{"compound": "LaY3Ti4O12", "space_group": "Pm, monoclinic", "method": "r2SCAN+U", "cell volume [Å³]": 238.0, "number of atoms in the cell": 20, "volume per atom [Å³]": 11.90}